Computed values

Task: estimate the PBEsol result for Al₃In₂P₄Sb (Cm).
Answer: volume of the unit cell 475.3 Å³ and number of atoms in the cell 20

Task: estimate the PET-OMat-S (machine-learned potential) result for Al₂BPAs₂ (P3m1).
Answer: conventional cell volume 117.1 Å³ and number of atoms in the cell 6

Task: estimate the r2SCAN+U result for InMn₃F₉ (Cm).
Answer: unit cell volume 441.7 Å³ and number of atoms in the cell 26

Q: What does PBEsol give for GaInO₃ II?
A: The cell volume V is 115.8 Å³ and the number of formula units Z is 2.

Q: What does SevenNet-l3i5 (machine-learned potential) give for Ca₄K₂RbCsAs₄ (I4mm)?
A: The unit-cell volume is 849.7 Å³ and the number of atoms in the cell is 24.

Q: What does r2SCAN give for SnBr₂ (Pnnm)?
A: The conventional cell volume is 213.7 Å³, the number of formula units Z is 2 and the volume per atom is 35.62 Å³.

Task: estimate the PBE result for RbAu3O2 (P-3m1).
Answer: cell volume (6 atoms) 161.6 Å³ and volume per atom 26.94 Å³

Q: What does SevenNet-0 (machine-learned potential) give for spinel In₂ZnO₄?
A: The unit-cell volume (Z = 8) is 742.1 Å³.

Task: estimate the HSE06+D3 result for BaSb2O4 (R-3m).
Answer: unit cell volume (hexagonal axes, Z = 3) 412.1 Å³

Q: What does HSE06 give for MnCuGa (P63/mmc) (remark: doubtful)?
A: The cell volume is 87.77 Å³, the number of formula units Z is 2 and the volume per atom is 14.63 Å³.

Q: What does r2SCAN+D3(BJ) give for ZnRh₂Y₂ (Immm)?
A: The volume of the conventional unit cell is 194.8 Å³ and the number of atoms in the cell is 10.

Q: What does PBEsol give for Hf₄SiC₂ (Cmcm)?
A: The cell volume V (Z = 4) is 423.2 Å³.